Within DFT (r2SCAN), LiMgScF₆ in P4₂nm is found to have a conduction-band density-of-states effective mass of 9.7 m0, a CB effective density of states at 300 K of 7.6e+20 cm^-3, an energy separation between the two lowest conduction bands of 0.00 eV, an effective mass of a hole (m*_h) of 3.7 m0, a hole DOS mass m_dh of 3.5 m0 and an effective density of states for holes at T = 300 K of 1.7e+20 cm^-3. Y₆MnSi₂S₁₄ in P3 was studied in DFT (r2SCAN), where its conduction-band density-of-states effective mass equals 1.5 m0, its CB effective density of states at 300 K equals 4.6e+19 cm^-3, its energy offset of the next same-spin conduction band equals 0.08 eV, its effective mass of a hole (m*_h) equals 6.0 m0, its hole DOS mass m_dh equals 6.4 m0 and its effective density of states for holes at T = 300 K equals 4.1e+20 cm^-3. SrS₄O₁₃ in C2/c was studied in DFT (r2SCAN), where its conduction-band density-of-states effective mass equals 0.80 m0, its CB effective density of states at 300 K equals 1.8e+19 cm^-3, its energy separation between the two lowest conduction bands equals 0.36 eV, its effective mass of a hole (m*_h) equals 17 m0, its hole DOS mass m_dh equals 15 m0 and its effective density of states for holes at T = 300 K equals 1.4e+21 cm^-3. C₇H₁₃NO₄ in Pc was studied in r2SCAN+rVV10, where its conduction-band density-of-states effective mass equals 5.5 m0, its CB effective density of states at 300 K equals 3.3e+20 cm^-3, its energy separation between the two lowest conduction bands equals 0.00 eV, its effective mass of a hole (m*_h) equals 7.4 m0, its hole DOS mass m_dh equals 9.7 m0 and its effective density of states for holes at T = 300 K equals 7.6e+20 cm^-3. K₄SrCl₆ in R3̄c was studied in r2SCAN+rVV10, where its conduction-band density-of-states effective mass equals 0.45 m0, its CB effective density of states at 300 K equals 7.6e+18 cm^-3, its energy separation between the two lowest conduction bands equals 1.14 eV, its effective mass of a hole (m*_h) equals 12 m0, its hole DOS mass m_dh equals 19 m0 and its effective density of states for holes at T = 300 K equals 2.1e+21 cm^-3. Within r2SCAN+rVV10, CsDyMgTe₃ in Cmcm is found to have a conduction-band density-of-states effective mass of 0.72 m0, a CB effective density of states at 300 K of 1.5e+19 cm^-3, an energy separation between the two lowest conduction bands of 0.21 eV, an effective mass of a hole (m*_h) of 0.57 m0, a hole DOS mass m_dh of 0.90 m0 and an effective density of states for holes at T = 300 K of 2.1e+19 cm^-3. Within r2SCAN+rVV10, Li₃At₂Cl in Imm2 is found to have a conduction-band density-of-states effective mass of 0.32 m0, a CB effective density of states at 300 K of 4.6e+18 cm^-3, an energy separation between the two lowest conduction bands of 1.53 eV, an effective mass of a hole (m*_h) of 0.91 m0, a hole DOS mass m_dh of 1.6 m0 and an effective density of states for holes at T = 300 K of 5e+19 cm^-3. Cs₅GaBr₆ in C2/m was studied in r2SCAN+rVV10, where its conduction-band density-of-states effective mass equals 2.5 m0, its CB effective density of states at 300 K equals 9.9e+19 cm^-3, its energy separation between the two lowest conduction bands equals 0.16 eV, its effective mass of a hole (m*_h) equals 8.5 m0, its hole DOS mass m_dh equals 10 m0 and its effective density of states for holes at T = 300 K equals 8e+20 cm^-3. KGeAs in P6₃mc was studied in r2SCAN+rVV10, where its conduction-band density-of-states effective mass equals 0.12 m0, its CB effective density of states at 300 K equals 1e+18 cm^-3, its energy separation between the two lowest conduction bands equals 0.47 eV, its effective mass of a hole (m*_h) equals 0.37 m0, its hole DOS mass m_dh equals 1.2 m0 and its effective density of states for holes at T = 300 K equals 3.2e+19 cm^-3. Within r2SCAN+rVV10, K₃AsS₄ in Pnma is found to have a conduction-band density-of-states effective mass of 1.1 m0, a CB effective density of states at 300 K of 3e+19 cm^-3, an energy separation between the two lowest conduction bands of 0.11 eV, an effective mass of a hole (m*_h) of 2.6 m0, a hole DOS mass m_dh of 2.3 m0 and an effective density of states for holes at T = 300 K of 8.8e+19 cm^-3. Within r2SCAN+rVV10, C₂₀H₁₄S₂ in P1̄ is found to have a conduction-band density-of-states effective mass of 8.4 m0, a CB effective density of states at 300 K of 6.1e+20 cm^-3, an energy separation between the two lowest conduction bands of 0.02 eV, a hole DOS mass m_dh of 15 m0, an effective density of states for holes at T = 300 K of 1.5e+21 cm^-3 and an E(VB) − E(VB−1) of 0.05 eV. PdZrTe₂ in P3m1 was studied in r2SCAN+rVV10, where its conduction-band density-of-states effective mass equals 3.8 m0, its CB effective density of states at 300 K equals 1.9e+20 cm^-3, its energy separation between the two lowest conduction bands equals 1.06 eV, its effective mass of a hole (m*_h) equals 0.35 m0, its hole DOS mass m_dh equals 0.39 m0 and its effective density of states for holes at T = 300 K equals 6e+18 cm^-3.